Computed values

Task: estimate the DFT-r2SCAN result for AgY₂P₂O in C2/m.
Answer: V/N 19 Å³ per atom

Q: What does DFT-PBEsol give for SnHg₂GeSb₃P in P1?
A: The V/N is 30 Å³ per atom.

Task: estimate the DFT-r2SCAN result for Pd₅CoTe₄ in C2.
Answer: V/N 21 Å³ per atom

Q: What does PET-OMat-S (machine-learned potential) give for In2NAs in P3m1?
A: The V/N is 22 Å³ per atom.